1. Ru3Ir2NiAl2 (P4/mmm, tetragonal): PBEsol+DMFT electronic specific heat coefficient 14.096 mJ/(mol K²)
2. Zr2PdCu (P4/mmm, tetragonal): r2SCAN formation energy relative to the convex hull 90 meV atom⁻¹, E_coh per atom 5.18 eV/atom, DOS at the Fermi level 0.94 per eV per atom, Sommerfeld parameter γ from the bare DOS at E_F 8.88 mJ/(mol K²), crystallographic density D_x 8.12 g cm⁻³
3. BaScBi (I4/mmm, tetragonal): r2SCAN+rVV10 formation energy relative to the convex hull 53 meV atom⁻¹, E_coh per atom 3.83 eV/atom, DOS at the Fermi level 0.62 per eV per atom, Sommerfeld parameter γ from the bare DOS at E_F 4.38 mJ/(mol K²), crystallographic density D_x 6.34 g cm⁻³, spin-orbit-corrected formation energy per atom -0.813 eV/atom
4. Ag2InGaTe4 (I-42m, tetragonal): r2SCAN+rVV10 C_v(50 K) 100.8 J/(mol K), C_v(100 K) 158.4 J/(mol K), C_v(200 K) 187.2 J/(mol K), C_v(298 K) 193.6 J/(mol K), C_v(600 K) 198.4 J/(mol K), C_v(1000 K) 199.2 J/(mol K)
5. B20 MnSi (P213): r2SCAN C_v(50 K) 3.8 J/(mol K), C_v(100 K) 18.2 J/(mol K), C_v(200 K) 36.2 J/(mol K), C_v(298 K) 42.8 J/(mol K), C_v(600 K) 48.0 J/(mol K), C_v(1000 K) 49.2 J/(mol K) [experimental value: heat capacity = 45.93 J/(mol K) (298.15 K)]
6. Hf2Rh3Pd3 (Pmmm): r2SCAN formation energy relative to the convex hull 41 meV atom⁻¹, E_coh per atom 5.96 eV/atom, DOS at the Fermi level 0.75 per eV per atom, Sommerfeld parameter γ from the bare DOS at E_F 14.24 mJ/(mol K²), crystallographic density D_x 13.28 g cm⁻³, spin-orbit-corrected formation energy per atom -0.792 eV/atom
7. amorphous Ge22Te46Se32: r2SCAN+rVV10 (remark: a learned potential made the glass) vibrational contribution to the entropy at 300 K 5.44 k_B per atom, E_ZPE 22.9 meV atom⁻¹
8. Nb6FeAl2 (P-62m, hexagonal): r2SCAN formation energy relative to the convex hull 104 meV atom⁻¹, E_coh per atom 5.74 eV/atom, DOS at the Fermi level 0.60 per eV per atom, Sommerfeld parameter γ from the bare DOS at E_F 12.69 mJ/(mol K²), crystallographic density D_x 7.28 g cm⁻³
9. Pd2ZnSi2 (C2/m): r2SCAN formation energy relative to the convex hull 87 meV atom⁻¹, E_coh per atom 4.16 eV/atom, DOS at the Fermi level 0.29 per eV per atom, Sommerfeld parameter γ from the bare DOS at E_F 3.40 mJ/(mol K²), crystallographic density D_x 6.95 g cm⁻³
10. MnTaS4 (P2/m, monoclinic): r2SCAN+rVV10 formation energy relative to the convex hull 27 meV atom⁻¹, E_coh per atom 5.00 eV/atom, DOS at the Fermi level 0.29 per eV per atom, Sommerfeld parameter γ from the bare DOS at E_F 4.08 mJ/(mol K²), crystallographic density D_x 5.13 g cm⁻³, spin-orbit-corrected formation energy per atom -0.982 eV/atom
11. CrMoF6 (R-3, rhombohedral): r2SCAN+U vibrational entropy S_vib at T = 50 K 10.4 J/(mol K), vibrational entropy S_vib at T = 100 K 41.6 J/(mol K), vibrational entropy S_vib at T = 200 K 112.8 J/(mol K), vibrational entropy S_vib at T = 298 K 172.0 J/(mol K), vibrational entropy S_vib at T = 600 K 296.0 J/(mol K), vibrational entropy S_vib at T = 1000 K 393.6 J/(mol K)
12. SrS2 (Immm, orthorhombic): PBEsol lowest optical phonon frequency at Γ (imaginary shown as negative) 114.8 cm⁻¹, mean linear expansion coefficient α at 300 K 15.10 ppm/°C, mean Gruneisen parameter ⟨γ⟩ (300 K) 1.314, C_p(300 K) 70.89 J/(mol K), entropy at 298.15 K 108.27 J/(mol K)